CdGa4Sb4S [R3m] by r2SCAN+rVV10 → isochoric heat capacity CV at T = 50 K 90 J/(mol K), isochoric heat capacity CV at T = 100 K 167 J/(mol K), isochoric heat capacity CV at T = 200 K 221 J/(mol K), isochoric heat capacity CV at T = 298 K 236 J/(mol K), isochoric heat capacity CV at T = 600 K 246 J/(mol K), isochoric heat capacity CV at T = 1000 K 248 J/(mol K)